Computed values

PBEsol+DMFT predicts that TiMoSSe3 in P3m1 (+1.6% (0001) biaxial strain, out-of-plane dimension fixed) has an electronic heat capacity coefficient of 3.474 mJ/(mol K²). PBEsol+DMFT gives Mg2Co3Ga intermetallic in P63/mmc an electronic heat capacity coefficient of 64.50 mJ/(mol K²). PBEsol+DMFT gives TlInCuCl2Br2 in I4mm an electronic heat capacity coefficient of 8.883 mJ/(mol K²). PBEsol+DMFT gives the barium niobium oxide Ba2Nb5O9 in P4/mmm (biaxial ε∥ = +0.75%, (100) plane) an electronic heat capacity coefficient of 9.20 mJ/(mol K²). PBEsol+DMFT gives TiTa2W3 in P-3m1 an electronic heat capacity coefficient of 18.270 mJ/(mol K²). PBEsol+DMFT predicts that NiSiP2 in Ima2 has an electronic heat capacity coefficient of 6.316 mJ/(mol K²). PBEsol+DMFT gives Cr2Rh3Cu in P4/mmm an electronic heat capacity coefficient of 19.914 mJ/(mol K²). PBEsol+DMFT predicts that ScCdPd4 intermetallic in F-43m (in the unit cell of ScCdNi4) has an electronic heat capacity coefficient of 4.104 mJ/(mol K²). PBEsol+DMFT gives Ta2NbRu intermetallic in P4/mmm an electronic heat capacity coefficient of 5.156 mJ/(mol K²). PBEsol+DMFT predicts that the (0001) surface plane of FeCu2Al4 intermetallic in R-3m (thickness t = 6.6 Å) has an electronic heat capacity coefficient of 8.813 mJ/(mol K²). PBEsol+DMFT gives MnGa2Al6 intermetallic in P-62m (under uniaxial strain of -1% in the [0001] direction) an electronic heat capacity coefficient of 7.308 mJ/(mol K²). PBEsol+DMFT gives ScTaRuIn intermetallic in P4mm an electronic heat capacity coefficient of 9.212 mJ/(mol K²). PBEsol+DMFT predicts that the niobium tantalum tungsten silicide NbTaW2Si2 in Fmm2 (in the unit cell of HfTaW2Si2) has an electronic heat capacity coefficient of 12.720 mJ/(mol K²). PBEsol+DMFT predicts that TiSnS2Se2 in Pm (at a pressure of 6 GPa) has an electronic heat capacity coefficient of 2.868 mJ/(mol K²). PBEsol+DMFT gives the (110) surface plane of neodymium chromium oxide NdCrO4 in I41/amd (thickness t = 5.1 Å) an electronic heat capacity coefficient of 35.742 mJ/(mol K²). PBEsol+DMFT predicts that YNi4Sn intermetallic in Cmmm has an electronic heat capacity coefficient of 15.948 mJ/(mol K²).